{"formula": "Mg4ZnO4(OH)2", "sg": "P-3m1", "xc": "r²SCAN+rVV10", "⟨q_Bader⟩(Mg) [e]": 1.75, "⟨q_Bader⟩(Zn) [e]": 1.31, "⟨q_Bader⟩(O) [e]": -1.57, "⟨q_Bader⟩(H) [e]": 0.56}
{"formula": "trigonal Bi2In4S9", "sg": "P-3c1", "case": "magnesium replacing indium (Mg_In), crystallographic site 4d, x/a = 1/3, y/b = 2/3, z/c = 0.32", "xc": "r²SCAN with HSE06 band edges", "remark": "further charges may be stable", "(+1/-1) CTL above the VBM [eV]": 0.12, "(+1/-1) CTL below the CBM [eV]": 1.83}
{"formula": "monoclinic WO3", "sg": "P2_1/c", "case": "neutral oxygen vacancy defect (Vac_O), 4e site (0.25, 0.18, 0.49), under O-rich conditions", "xc": "DFT-r2SCAN", "change in net magnetic moment [μB]": 0.0}
{"formula": "tetragonal WOI4", "sg": "I4/m", "case": "(210) surface plane", "xc": "DFT-r2SCAN", "γ_surf [J m-2]": 0.07}
{"formula": "Zn2SnO4(001) (Imma) [spinel (100)]/CuInSe2(101) (I-42d) heterointerface", "xc": "r²SCAN+rVV10 with HSE06 band edges", "valence band offset ΔEv (positive if lower in CuInSe2) [eV]": -1.76, "conduction band offset ΔEc (positive if lower in CuInSe2) [eV]": 0.32}
{"formula": "GaMo4S8", "sg": "R3m", "xc": "DFT-r2SCAN", "electron effective mass mn* (density of states) [m₀]": 3.6, "300 K effective density of conduction-band states NC [per cm³]": 1.7e+20, "E(next same-spin CB) − E(lowest CB) [eV]": 1.18, "separation between the spin-up and spin-down conduction band minima [eV]": 1.03, "hole effective mass mh* [m₀]": 5.1, "mdh* [m₀]": 5.7}
{"formula": "tetragonal ScRhPtGa", "sg": "I-4m2", "xc": "DFT-r2SCAN", "remark": "metallic, and in good metals electrons carry most of the heat", "Pugh's ductility index (B/G)": 2.41, "longitudinal sound velocity [km s⁻¹]": 4.98, "S-wave velocity VS [km s⁻¹]": 2.57, "mean sound velocity vm [km s⁻¹]": 2.88, "Debye characteristic temperature [K]": 345, "theoretical minimum κL [W m-1 K-1]": 0.91}
{"formula": "monoclinic BaPd2Bi2", "sg": "P2_1/m", "xc": "r²SCAN+rVV10", "modulus of rigidity (G) [GPa]": 20.3, "Young modulus [GPa]": 55.6, "transverse contraction ratio": 0.37, "theoretical density [g/cm³]": 9.80, "bulk modulus [GPa]": 71.5}
{"formula": "orthorhombic ErCoSi", "sg": "Pnma", "case": "(101) surface plane, Er-terminated, with ErSi beneath", "xc": "DFT-r2SCAN", "outward shift δz of outer Er atoms with respect to mid-slab [angstrom]": -0.07}
{"formula": "WTiO4", "sg": "I41md", "xc": "OFR2", "D(E) averaged from about 0.4 eV below to about 0.4 eV above EF [states/eV per atom]": 0.517}
{"formula": "tetragonal Zr2Cu3", "sg": "P4/nmm", "xc": "DFT-r2SCAN", "logarithmic volume derivative of the magnetic moment": 0.35, "bulk modulus [GPa]": 129}
{"formula": "orthorhombic Cu2MgSiS4", "sg": "Pmn2_1", "case": "magnesium-on-silicon antisite defect (Mg_Si)", "xc": "r²SCAN with HSE06 band edges", "number of unpaired electrons in the 0 charge state": 0.00, "number of unpaired electrons in the -1 charge state": 1, "number of unpaired electrons in the -2 charge state": 0.00}